Simulation summary

[r2SCAN + SOC] beta-SrCN₂, conduction electrons: Seebeck coefficient (1e+18 cm⁻³ doping, 900 K) = -568 μV/K, Seebeck coefficient (1e+19 cm⁻³ doping, 900 K) = -371 μV/K, Seebeck coefficient (1e+20 cm⁻³ doping, 900 K) = -184 μV/K
[HSE06 + SOC] tetragonal MgHg₂CdS₄ [I4̄2m], positive charge carriers (holes): Seebeck coefficient (1e+18 cm⁻³ doping, 900 K) = 746 μV/K, Seebeck coefficient (1e+19 cm⁻³ doping, 900 K) = 547 μV/K, Seebeck coefficient (1e+20 cm⁻³ doping, 900 K) = 351 μV/K, Seebeck coefficient (1e+21 cm⁻³ doping, 900 K) = 168 μV/K
[HSE06 + SOC] tetragonal LuB₂C₂ [P4/mbm], conduction electrons: Seebeck coefficient (1e+18 cm⁻³ doping, 900 K) = -10 μV/K, Seebeck coefficient (1e+19 cm⁻³ doping, 900 K) = -10 μV/K, Seebeck coefficient (1e+20 cm⁻³ doping, 900 K) = -10 μV/K, Seebeck coefficient (1e+21 cm⁻³ doping, 900 K) = -10 μV/K
[HSE06 + SOC] monoclinic CaZn(AsO₄)F [C2/c], positive charge carriers (holes): Seebeck coefficient (1e+18 cm⁻³ doping, 900 K) = 816 μV/K, Seebeck coefficient (1e+19 cm⁻³ doping, 900 K) = 618 μV/K, Seebeck coefficient (1e+20 cm⁻³ doping, 900 K) = 420 μV/K, Seebeck coefficient (1e+21 cm⁻³ doping, 900 K) = 222 μV/K
[HSE06 + SOC] orthorhombic Ba₂PtO₃ [Immm], conduction electrons: Seebeck coefficient (1e+18 cm⁻³ doping, 900 K) = -715 μV/K, Seebeck coefficient (1e+19 cm⁻³ doping, 900 K) = -517 μV/K, Seebeck coefficient (1e+20 cm⁻³ doping, 900 K) = -320 μV/K, Seebeck coefficient (1e+21 cm⁻³ doping, 900 K) = -129 μV/K
[r2SCAN + SOC] K4P3 [Cmcm], electrons (remark: The undoped crystal's own electrons and holes change the coefficient by 10 μV/K or more up to 10²⁰ per cm³ at 300 K, up to 10²¹ at 600 K and up to 10²¹ at 900 K, and the second set's often at heavier doping and lower temperature too. Those values, of which some even have their sign reversed, hang on the overlap, and on giving electrons and holes the same relaxation time. r2SCAN can close a real gap. HSE06 gives these bands no gap): Seebeck coefficient (1e+18 cm⁻³ doping, 900 K) = 3 μV/K, Seebeck coefficient (1e+19 cm⁻³ doping, 900 K) = 3 μV/K, Seebeck coefficient (1e+20 cm⁻³ doping, 900 K) = 4 μV/K, Seebeck coefficient (1e+21 cm⁻³ doping, 900 K) = 12 μV/K
[HSE06 + SOC] tetragonal SrGaAlSe₄ [P4/nbm], positive charge carriers (holes): Seebeck coefficient (1e+18 cm⁻³ doping, 900 K) = 730 μV/K, Seebeck coefficient (1e+19 cm⁻³ doping, 900 K) = 531 μV/K, Seebeck coefficient (1e+20 cm⁻³ doping, 900 K) = 334 μV/K, Seebeck coefficient (1e+21 cm⁻³ doping, 900 K) = 142 μV/K
[r2SCAN + SOC] Aurivillius-phase SrBi₂Ta₂O₉ [Cmc2₁], positive charge carriers (holes): Seebeck coefficient (1e+18 cm⁻³ doping, 900 K) = 841 μV/K, Seebeck coefficient (1e+19 cm⁻³ doping, 900 K) = 643 μV/K, Seebeck coefficient (1e+20 cm⁻³ doping, 900 K) = 444 μV/K, Seebeck coefficient (1e+21 cm⁻³ doping, 900 K) = 246 μV/K
[r2SCAN + SOC] tetragonal Ta₄Co₅As₅ [I4̄], positive charge carriers (holes) (remark: The undoped crystal's own electrons and holes change the coefficient by 10 μV/K or more up to 10¹⁹ per cm³ at 900 K, and the second set's often at heavier doping and lower temperature too. Those values, of which some even have their sign reversed, hang on the gap, and on giving electrons and holes the same relaxation time. r2SCAN usually makes a gap too narrow. HSE06 gives these bands a gap of 1.81 eV; The holes are so heavy that they may hop rather than move in bands, which the calculation assumes): Seebeck coefficient (1e+18 cm⁻³ doping, 900 K) = -231 μV/K, Seebeck coefficient (1e+19 cm⁻³ doping, 900 K) = 630 μV/K, Seebeck coefficient (1e+20 cm⁻³ doping, 900 K) = 473 μV/K, Seebeck coefficient (1e+21 cm⁻³ doping, 900 K) = 274 μV/K
[r2SCAN + SOC] Bi2SeS2 [R-3m], holes (remark: The undoped crystal's own electrons and holes change the coefficient by 10 μV/K or more up to 10¹⁹ per cm³ at 600 K and up to 10²⁰ at 900 K, and the second set's often at heavier doping and lower temperature too. Those values, of which some even have their sign reversed, hang on the gap, and on giving electrons and holes the same relaxation time. r2SCAN usually makes a gap too narrow. HSE06 gives these bands a gap of 0.62 eV): Seebeck coefficient (1e+20 cm⁻³ doping, 900 K) = 358 μV/K, Seebeck coefficient (1e+21 cm⁻³ doping, 900 K) = 192 μV/K
[r2SCAN + SOC] Sr2LaSbO6 [P21/c], electrons: Seebeck coefficient (1e+18 cm⁻³ doping, 900 K) = -677 μV/K, Seebeck coefficient (1e+19 cm⁻³ doping, 900 K) = -480 μV/K, Seebeck coefficient (1e+20 cm⁻³ doping, 900 K) = -290 μV/K, Seebeck coefficient (1e+21 cm⁻³ doping, 900 K) = -130 μV/K
[HSE06 + SOC] Ba2BiInSe5 [Cmc21], holes: Seebeck coefficient (1e+18 cm⁻³ doping, 900 K) = 665 μV/K, Seebeck coefficient (1e+19 cm⁻³ doping, 900 K) = 467 μV/K, Seebeck coefficient (1e+20 cm⁻³ doping, 900 K) = 270 μV/K, Seebeck coefficient (1e+21 cm⁻³ doping, 900 K) = 89 μV/K
[r2SCAN + SOC] triclinic Na₄P₄O₁₂·4H₂O, conduction electrons: Seebeck coefficient (1e+18 cm⁻³ doping, 900 K) = -558 μV/K, Seebeck coefficient (1e+19 cm⁻³ doping, 900 K) = -361 μV/K, Seebeck coefficient (1e+20 cm⁻³ doping, 900 K) = -175 μV/K
[r2SCAN + SOC] BiGaCl4 [C2/c], holes: Seebeck coefficient (1e+18 cm⁻³ doping, 900 K) = 773 μV/K, Seebeck coefficient (1e+19 cm⁻³ doping, 900 K) = 574 μV/K, Seebeck coefficient (1e+20 cm⁻³ doping, 900 K) = 376 μV/K, Seebeck coefficient (1e+21 cm⁻³ doping, 900 K) = 174 μV/K
[HSE06 + SOC] orthorhombic TiAsTe [Immm], conduction electrons: Seebeck coefficient (1e+18 cm⁻³ doping, 900 K) = 4 μV/K, Seebeck coefficient (1e+19 cm⁻³ doping, 900 K) = 3 μV/K, Seebeck coefficient (1e+20 cm⁻³ doping, 900 K) = -8 μV/K, Seebeck coefficient (1e+21 cm⁻³ doping, 900 K) = -77 μV/K
[HSE06 + SOC] TlBr2 [Pnna], electrons: Seebeck coefficient (1e+18 cm⁻³ doping, 900 K) = -622 μV/K, Seebeck coefficient (1e+19 cm⁻³ doping, 900 K) = -426 μV/K, Seebeck coefficient (1e+20 cm⁻³ doping, 900 K) = -242 μV/K, Seebeck coefficient (1e+21 cm⁻³ doping, 900 K) = -91 μV/K
[r2SCAN + SOC] orthorhombic MgZr₂O₅ [Cmcm], positive charge carriers (holes): Seebeck coefficient (1e+18 cm⁻³ doping, 900 K) = 833 μV/K, Seebeck coefficient (1e+19 cm⁻³ doping, 900 K) = 634 μV/K, Seebeck coefficient (1e+20 cm⁻³ doping, 900 K) = 437 μV/K, Seebeck coefficient (1e+21 cm⁻³ doping, 900 K) = 244 μV/K
[HSE06 + SOC] tetragonal MgZn₃Se₄ [I4̄2m], positive charge carriers (holes): Seebeck coefficient (1e+18 cm⁻³ doping, 900 K) = 686 μV/K, Seebeck coefficient (1e+19 cm⁻³ doping, 900 K) = 488 μV/K, Seebeck coefficient (1e+20 cm⁻³ doping, 900 K) = 295 μV/K, Seebeck coefficient (1e+21 cm⁻³ doping, 900 K) = 134 μV/K
[HSE06 + SOC] cubic ZnIr₂Se₄ [Fd3̄m], conduction electrons: Seebeck coefficient (1e+18 cm⁻³ doping, 900 K) = -687 μV/K, Seebeck coefficient (1e+19 cm⁻³ doping, 900 K) = -489 μV/K, Seebeck coefficient (1e+20 cm⁻³ doping, 900 K) = -297 μV/K, Seebeck coefficient (1e+21 cm⁻³ doping, 900 K) = -141 μV/K
[r2SCAN + SOC] rhombohedral Au₃SbS₃ [R3c], conduction electrons: Seebeck coefficient (1e+18 cm⁻³ doping, 900 K) = -676 μV/K, Seebeck coefficient (1e+19 cm⁻³ doping, 900 K) = -478 μV/K, Seebeck coefficient (1e+20 cm⁻³ doping, 900 K) = -283 μV/K, Seebeck coefficient (1e+21 cm⁻³ doping, 900 K) = -107 μV/K
[HSE06 + SOC] triclinic CuAlCOCl₄ [P1̄], conduction electrons (remark: The electrons are so heavy that they may hop rather than move in bands, which the calculation assumes): Seebeck coefficient (1e+18 cm⁻³ doping, 900 K) = -840 μV/K, Seebeck coefficient (1e+19 cm⁻³ doping, 900 K) = -642 μV/K, Seebeck coefficient (1e+20 cm⁻³ doping, 900 K) = -443 μV/K, Seebeck coefficient (1e+21 cm⁻³ doping, 900 K) = -243 μV/K
[r2SCAN + SOC] orthorhombic CdGaON [Pca2₁], conduction electrons (remark: The undoped crystal's own electrons and holes change the coefficient by 10 μV/K or more up to 10¹⁸ per cm³ at 900 K, and the second set's often at heavier doping and lower temperature too. Those values hang on the gap, and on giving electrons and holes the same relaxation time. r2SCAN usually makes a gap too narrow. HSE06 gives these bands a gap of 1.64 eV): Seebeck coefficient (1e+18 cm⁻³ doping, 900 K) = -390 μV/K, Seebeck coefficient (1e+19 cm⁻³ doping, 900 K) = -217 μV/K, Seebeck coefficient (1e+20 cm⁻³ doping, 900 K) = -82 μV/K
[r2SCAN + SOC] kotoite-type Mg₃(BO₃)₂, conduction electrons: Seebeck coefficient (1e+18 cm⁻³ doping, 900 K) = -537 μV/K, Seebeck coefficient (1e+19 cm⁻³ doping, 900 K) = -340 μV/K, Seebeck coefficient (1e+20 cm⁻³ doping, 900 K) = -158 μV/K
[r2SCAN + SOC] tetragonal SnF₄ [I4/mmm], positive charge carriers (holes): Seebeck coefficient (1e+18 cm⁻³ doping, 900 K) = 927 μV/K, Seebeck coefficient (1e+19 cm⁻³ doping, 900 K) = 729 μV/K, Seebeck coefficient (1e+20 cm⁻³ doping, 900 K) = 530 μV/K, Seebeck coefficient (1e+21 cm⁻³ doping, 900 K) = 334 μV/K